Simulation summary

## VMo2Cr3 (Cmmm)
r2SCAN meta-GGA results
⟨V_Bader⟩(V): 11.1 Å3
⟨V_Bader⟩(Mo): 16.3 Å3
⟨V_Bader⟩(Cr): 12.2 Å3